Q: What does r²SCAN+rVV10 shifted to the HSE06 gap give for (NH4)3KCu2Cl8·4H2O in P-4?
A: The onset of direct absorption at 1 per μm is 3.93 eV, the calculated onset above band gap is 0.44 eV, the onset of direct absorption at 10 per μm is 4.04 eV, the direct absorption at 589 nm is 0.00 per μm and the efficiency of an ideal solar cell 0.5 μm thick by direct absorption is 0.1 %.

Q: What does r²SCAN, for the best-conducting or the mean polarisation give for Cu₂In₆O₅Br₅ in No. 59?
A: The energy of the lowest plasmon for the best-conducting or the mean polarisation is 1.65 eV.

Q: What does r²SCAN+D3(BJ)-ATM give for CaMgScWO₆ in No. 8?
A: The formation energy is -3.0 eV per atom.

Q: What does r²SCAN with HSE06 band edges give for niobium replacing zirconium in polar orthorhombic zirconium(IV) oxide?
A: The transition level below conduction band (0/-1) is 1.25 eV.

Q: What does r²SCAN+rVV10 give for C26H32N10NiS2 in P-1?
A: The net magnetic moment is 0.0 μB per atom.

Task: estimate the PBEsol result for a neutral Al vacancy in Rh2CoAl4 in P4/mmm (28-atom cell, from the pure elements).
Answer: formation energy 2.6 eV

Q: What does HSE06 give for Sn₃Ge₂Si in No. 119?
A: The calculated smallest direct gap is 0.344 eV and the hole mass (harmonic mean over directions) is 0.043 m_e.

Q: What does r²SCAN+U give for MgMn4Ta4Nb4O24 in P1?
A: The nearest neighbours (Nb–O) is 1.79 Å, the nearest neighbours (Ta–O) is 1.82 Å, the nearest neighbours (Mg–O) is 1.97 Å and the nearest neighbours (Mn–O) is 2.05 Å.

Task: estimate the r2SCAN result for LaCu2Al4Si in P4/nmm.
Answer: electrons per atom (filled shells, Al 3p) 2.2, band centre from the Fermi level (filled shells, Al 3p) -3.76 eV, electrons per atom (filled shells, Si 3p) 3.0 and band centre from the Fermi level (filled shells, Si 3p) -3.41 eV

Task: estimate the r²SCAN + SOC result for electrons in Lu2(CN2)3 in R-3c.
Answer: Seebeck coefficient at 600 K (doping 1e+18 per cm³) -776 μV/K, Seebeck coefficient at 600 K (doping 1e+19 per cm³) -578 μV/K, Seebeck coefficient at 600 K (doping 1e+20 per cm³) -380 μV/K and Seebeck coefficient at 600 K (doping 1e+21 per cm³) -184 μV/K

Q: What does r2SCAN give for Pt2CuAl in P4/mmm?
A: The field gradient Vzz (Cu) is -2.75 ×10²¹ V/m², the field gradient's asymmetry (Cu) is 0.00, the quadrupole coupling size (Cu) is 14.6 MHz, the highest NQR line (Cu) is 7.31 MHz, the field gradient Vzz (Al) is -0.37 ×10²¹ V/m² and the field gradient's asymmetry (Al) is 0.00.

Q: What does HSE06 + SOC give for holes in BaZn(BO3)F in P-6?
A: The Seebeck coefficient at 900 K (doping 1e+18 per cm³) is 840 μV/K, the Seebeck coefficient at 900 K (doping 1e+19 per cm³) is 642 μV/K, the Seebeck coefficient at 900 K (doping 1e+20 per cm³) is 444 μV/K and the Seebeck coefficient at 900 K (doping 1e+21 per cm³) is 249 μV/K.